| compound | space group | method | remark | result |
|---|---|---|---|---|
| bismuth magnesium vanadium oxide (BiMg₂VO₆) | #62 | r²SCAN | - | electron self-trapping energy 0.80 eV; energy of the self-trapped electron level below the conduction band edge 1.82 eV; self-trapping energy of a metal- or metalloid-centered electron polaron 0.80 eV |
| calcium magnesium oxide (CaMg₃O₄) | #65 | r²SCAN | no self-trapped carrier was found | electron self-trapping energy 0.00 eV |